DFT-r2SCAN run on Ga2 In2 Mg3 (#2) finished: Drude plasma energy ħΩ_p = 6.74 eV, r.m.s. Fermi speed = 10.3 ×10⁵ m/s, ρ·λ = 11.9 ×10⁻¹⁶ Ω m², lowest free-carrier plasma energy = 5.91 eV, maximum plasma frequency = 7.50 eV, resistivity × MFP along the best axis = 10.1 ×10⁻¹⁶ Ω m²
DFT-r2SCAN run on Al9 Mg1 Pd3 (#12) finished: Drude plasma energy ħΩ_p = 4.15 eV, r.m.s. Fermi speed = 6.63 ×10⁵ m/s, ρ·λ = 20.4 ×10⁻¹⁶ Ω m², lowest free-carrier plasma energy = 3.79 eV, maximum plasma frequency = 4.40 eV, resistivity × MFP along the best axis = 18.5 ×10⁻¹⁶ Ω m²
DFT-r2SCAN run on Au1 Ga1 Mn1 (#187) finished: Drude plasma energy ħΩ_p = 4.55 eV, r.m.s. Fermi speed = 6.07 ×10⁵ m/s, ρ·λ = 16.0 ×10⁻¹⁶ Ω m², lowest free-carrier plasma energy = 3.96 eV, maximum plasma frequency = 4.82 eV, resistivity × MFP along the best axis = 15.4 ×10⁻¹⁶ Ω m²
DFT-r2SCAN run on Hf2GaAl5 (Pbam) finished: Drude plasma energy ħΩ_p = 6.69 eV, r.m.s. Fermi speed = 8.60 ×10⁵ m/s, ρ·λ = 10.0 ×10⁻¹⁶ Ω m², lowest free-carrier plasma energy = 6.48 eV, maximum plasma frequency = 6.79 eV, resistivity × MFP along the best axis = 9.74 ×10⁻¹⁶ Ω m²
r2SCAN+U run on Al1 As1 Cr1 O6 (#163) finished: Drude plasma energy ħΩ_p = 1.65 eV, r.m.s. Fermi speed = 2.10 ×10⁵ m/s, ρ·λ = 41.2 ×10⁻¹⁶ Ω m², lowest free-carrier plasma energy = 1.20 eV, maximum plasma frequency = 2.30 eV, resistivity × MFP along the best axis = 23.6 ×10⁻¹⁶ Ω m²
DFT-r2SCAN run on Pd1 Pt1 Y3 (#2) finished: Drude plasma energy ħΩ_p = 2.75 eV, r.m.s. Fermi speed = 2.93 ×10⁵ m/s, ρ·λ = 20.5 ×10⁻¹⁶ Ω m², lowest free-carrier plasma energy = 2.41 eV, maximum plasma frequency = 2.99 eV, resistivity × MFP along the best axis = 17.5 ×10⁻¹⁶ Ω m²
DFT-r2SCAN run on C3 Ni3 Sc4 Y2 (#15) finished: Drude plasma energy ħΩ_p = 1.77 eV, r.m.s. Fermi speed = 3.39 ×10⁵ m/s, ρ·λ = 56.5 ×10⁻¹⁶ Ω m², lowest free-carrier plasma energy = 1.19 eV, maximum plasma frequency = 2.03 eV, resistivity × MFP along the best axis = 43.2 ×10⁻¹⁶ Ω m²
DFT-r2SCAN run on La2Pt3SnGe4 (P-4m2) finished: Drude plasma energy ħΩ_p = 3.79 eV, r.m.s. Fermi speed = 6.21 ×10⁵ m/s, ρ·λ = 23.1 ×10⁻¹⁶ Ω m², lowest free-carrier plasma energy = 2.21 eV, maximum plasma frequency = 4.37 eV, resistivity × MFP along the best axis = 17.8 ×10⁻¹⁶ Ω m²
DFT-r2SCAN run on Pt2 Sc1 Ti1 (#51) finished: Drude plasma energy ħΩ_p = 3.95 eV, r.m.s. Fermi speed = 4.21 ×10⁵ m/s, ρ·λ = 14.7 ×10⁻¹⁶ Ω m², lowest free-carrier plasma energy = 3.11 eV, maximum plasma frequency = 4.37 eV, resistivity × MFP along the best axis = 11.6 ×10⁻¹⁶ Ω m²
DFT-r2SCAN run on Pd2MnAl (P4/mmm) finished: Drude plasma energy ħΩ_p = 3.89 eV, r.m.s. Fermi speed = 5.99 ×10⁵ m/s, ρ·λ = 20.7 ×10⁻¹⁶ Ω m², lowest free-carrier plasma energy = 2.93 eV, maximum plasma frequency = 4.29 eV, resistivity × MFP along the best axis = 17.2 ×10⁻¹⁶ Ω m²
DFT-r2SCAN run on In1 Sc3 (#221) finished: Drude plasma energy ħΩ_p = 2.71 eV, r.m.s. Fermi speed = 3.34 ×10⁵ m/s, ρ·λ = 23.9 ×10⁻¹⁶ Ω m², spin polarization of the current = 42 %
DFT-r2SCAN run on Hf1 Rh3 Sc2 (#65) finished: Drude plasma energy ħΩ_p = 5.25 eV, r.m.s. Fermi speed = 5.08 ×10⁵ m/s, ρ·λ = 10.0 ×10⁻¹⁶ Ω m², lowest free-carrier plasma energy = 4.83 eV, maximum plasma frequency = 5.58 eV, resistivity × MFP along the best axis = 9.20 ×10⁻¹⁶ Ω m²
DFT-r2SCAN run on Al2 Cu1 Zr4 (#107) finished: Drude plasma energy ħΩ_p = 3.29 eV, r.m.s. Fermi speed = 3.47 ×10⁵ m/s, ρ·λ = 17.2 ×10⁻¹⁶ Ω m², lowest free-carrier plasma energy = 2.64 eV, maximum plasma frequency = 3.57 eV, resistivity × MFP along the best axis = 13.5 ×10⁻¹⁶ Ω m²
DFT-r2SCAN run on Ga4 Mg1 Pt2 Sc1 (#38) finished: Drude plasma energy ħΩ_p = 4.85 eV, r.m.s. Fermi speed = 6.82 ×10⁵ m/s, ρ·λ = 15.1 ×10⁻¹⁶ Ω m², lowest free-carrier plasma energy = 4.39 eV, maximum plasma frequency = 5.61 eV, resistivity × MFP along the best axis = 11.3 ×10⁻¹⁶ Ω m²
DFT-r2SCAN run on Mo1 Pt1 Rh2 (#38) finished: Drude plasma energy ħΩ_p = 3.39 eV, r.m.s. Fermi speed = 2.73 ×10⁵ m/s, ρ·λ = 13.2 ×10⁻¹⁶ Ω m², lowest free-carrier plasma energy = 3.08 eV, maximum plasma frequency = 3.59 eV, resistivity × MFP along the best axis = 12.1 ×10⁻¹⁶ Ω m²
DFT-r2SCAN run on Au1 Y1 Zn3 (#63) finished: Drude plasma energy ħΩ_p = 5.93 eV, r.m.s. Fermi speed = 7.52 ×10⁵ m/s, ρ·λ = 11.1 ×10⁻¹⁶ Ω m², lowest free-carrier plasma energy = 5.37 eV, maximum plasma frequency = 6.44 eV, resistivity × MFP along the best axis = 9.32 ×10⁻¹⁶ Ω m²